First-principles data

TaWMoC3 [R3, rhombohedral]; DFT-PBEsol; conventional cell volume (hexagonal axes, 18 atoms) 190.6 Å³; volume per atom 10.59 Å³
Ca6Ag5Al [Immm, orthorhombic]; DFT-r2SCAN; conventional cell volume 604.1 Å³; number of atoms in the cell 24
Cs2HgSnS4 [P2/c, monoclinic]; r²SCAN+rVV10; conventional cell volume (16 atoms) 530.4 Å³; volume per atom 33.15 Å³
Fe3Rh2Ir3 [P4/mmm, tetragonal]; DFT-r2SCAN; conventional cell volume (Z = 1) 107.4 Å³
SrAl2Si2 [P-3m1]; SCAN; conventional cell volume (5 atoms) 112.7 Å³; volume per atom 22.54 Å³
CsCl-type TlBr; DFT (LDA); conventional cell volume (2 atoms) 56.35 Å³
ZrAuCuIn [F-43m]; WC; conventional cell volume 282.3 Å³; number of formula units Z 4; volume per atom 17.64 Å³
In2Si2O7 [Fd-3m, cubic]; DFT-r2SCAN; conventional cell volume 841.7 Å³; number of atoms in the cell 88; volume per atom 9.565 Å³
Ta2AsP [Imm2, orthorhombic]; rSCAN; conventional cell volume 132.2 Å³; number of formula units Z 2; volume per atom 16.52 Å³
MnRh2Ga2Al2 [R-3m, rhombohedral]; DFT-r2SCAN; conventional cell volume (hexagonal axes) 311.0 Å³; number of atoms in the cell 21
ZnSiAsBi [R3m, rhombohedral]; PET-OMAD-S (machine-learned potential); conventional cell volume (hexagonal axes, Z = 3) 307.1 Å³
AcAlO3 [Pm-3m, cubic]; DFT-r2SCAN; conventional cell volume (Z = 1) 57.65 Å³